Calculated properties

double perovskite Ca2NiReO6; r2SCAN; density ρ: 6.17 g/cm3; energy relative to competing phases: -15 meV/atom; cohesive energy of the solid: 5.68 eV/atom; electronic DOS g(EF): 0.13 per eV per atom